Task: estimate the HSE result for MgGaAlSe₃Te (space group P1, #1).
Answer: unit cell volume (7 atoms) 190.8 Å³

Q: What does r²SCAN+D3(BJ) give for HfSn₃S₅Te₃ (space group P3m1, #156)?
A: The unit cell volume is 314.1 Å³ and the number of atoms in the cell is 12.

Task: estimate the GGA-PBEsol result for the Sc-Ti-Rh compound Sc₃TiRh₂ (space group P4mm, #99).
Answer: conventional cell volume 107.1 Å³ and number of atoms in the cell 6

Q: What does r²SCAN+rVV10 give for GdAgSe2 (space group I41md)?
A: The unit cell volume (Z = 4) is 393.4 Å³ and the volume per atom is 24.59 Å³.

Q: What does GGA-PBEsol give for Ga₅Al₃N₇As (space group P3m1, #156)?
A: The cell volume is 194.5 Å³, the number of atoms in the cell is 16 and the volume per atom is 12.16 Å³.

Q: What does MACE-MPA-0 (machine-learned potential) give for BaCa3Rh6Cu2 (space group R3m)?
A: The cell volume (hexagonal axes) is 671.8 Å³, the number of formula units Z is 3 and the volume per atom is 18.66 Å³.

Task: estimate the r²SCAN+rVV10 result for K4GeSe4 (space group P21).
Answer: cell volume 563.9 Å³ and number of atoms in the cell 18

Task: estimate the r²SCAN result for Na₅Al(PO₄)₂F₂ (space group P-3, #147).
Answer: volume of the conventional unit cell 621.0 Å³ and number of atoms in the cell 54

Task: estimate the HSE result for LaAlSn2 (space group P-3m1).
Answer: conventional cell volume (Z = 2) 224.9 Å³ and volume per atom 28.11 Å³

Task: estimate the r²SCAN result for CrFeIr2 (space group I-4m2).
Answer: conventional cell volume 107.0 Å³ and number of atoms in the cell 8

Q: What does r²SCAN give for ordered Ba₀.₆Sr₀.₄F₂ (space group R-3m, #166)?
A: The unit-cell volume (hexagonal axes) is 826.2 Å³ and the number of atoms in the cell is 45.

Task: estimate the r²SCAN result for Sr₆ThO₈ (strontium thorium oxide) (space group Fm-3m, #225).
Answer: unit cell volume 1110 Å³, number of formula units Z 4 and volume per atom 18.50 Å³

Task: estimate the r²SCAN result for the Y-Ti-Ir compound YTi₂Ir₂ (space group Fmmm, #69).
Answer: conventional cell volume 383.7 Å³ and number of formula units Z 4

Q: What does rVV10 give for SnBr2 (space group C2/m)?
A: The conventional cell volume is 577.1 Å³ and the number of atoms in the cell is 18.

Task: estimate the HSE result for CaYTeSe (space group Cm).
Answer: unit-cell volume (8 atoms) 218.8 Å³

Task: estimate the GGA-PBEsol result for ordered In₀.₆₂₅Al₀.₃₇₅As (space group R3m, #160).
Answer: cell volume V (hexagonal axes, 48 atoms) 1252 Å³ and volume per atom 26.09 Å³

Task: estimate the GGA-PBEsol result for the Mg-Co-In compound MgCo₂In (space group Fm-3m, #225).
Answer: unit-cell volume 220.4 Å³, number of atoms in the cell 16 and volume per atom 13.77 Å³

Task: estimate the r²SCAN result for silver iodate (AgIO₃) (space group R3m, #160).
Answer: unit cell volume (hexagonal axes) 262.9 Å³ and number of formula units Z 3

Q: What does GGA-PBE give for NdZnPO (space group R-3m, #166)?
A: The unit cell volume (hexagonal axes) is 433.2 Å³, the number of atoms in the cell is 24 and the volume per atom is 18.05 Å³.

Q: What does r²SCAN give for TaAlSi (tantalum aluminum silicide) (space group Fdd2, #43)?
A: The volume of the conventional unit cell (24 atoms) is 368.2 Å³.

Task: estimate the GGA-PBE result for Ba₅In₄Te₄S₇ (space group Imm2, #44).
Answer: unit-cell volume 1311 Å³ and number of formula units Z 2

Q: What does r²SCAN+rVV10 give for KRb₃Cl₄F₄ (space group Amm2, #38)?
A: The unit cell volume (24 atoms) is 560.1 Å³.

Q: What does r²SCAN give for ScS₂ (scandium sulfide) (space group C2/m, #12)?
A: The conventional cell volume is 255.8 Å³ and the number of formula units Z is 4.

Q: What does r²SCAN give for Ti3Se (space group Cmcm)?
A: The cell volume (16 atoms) is 260.5 Å³.

Task: estimate the HSE result for MgBe₂S₃ (magnesium beryllium sulfide) (space group Cc, #9).
Answer: cell volume (24 atoms) 402.2 Å³

Task: estimate the vdW-DF3-opt2 result for CsSbCl₄ (space group P-1, #2).
Answer: cell volume V (Z = 2) 381.0 Å³

Q: What does PBE+D3(BJ) give for ordered Zr₀.₅Ti₀.₅Se₂ (space group P2/m, #10)?
A: The volume of the unit cell (6 atoms) is 134.1 Å³.

Task: estimate the r²SCAN result for CuRh₂Te₄ (copper rhodium telluride) (space group Fd-3m, #227).
Answer: unit cell volume (56 atoms) 1341 Å³

Q: What does revTPSS give for WMo₂C₃ (tungsten molybdenum carbide) (space group P-6m2, #187)?
A: The unit cell volume is 61.80 Å³ and the number of formula units Z is 1.

Q: What does r²SCAN+rVV10 give for Sr₂PBr (space group R-3m, #166)?
A: The unit cell volume (hexagonal axes, Z = 3) is 376.0 Å³ and the volume per atom is 31.33 Å³.

Task: estimate the DFT-LDA result for B1 calcium oxide.
Answer: unit cell volume (Z = 4) 105.2 Å³

Task: estimate the r²SCAN result for dititanium carbide (Ti₂C) (space group P-3m1, #164).
Answer: cell volume 39.84 Å³ and number of atoms in the cell 3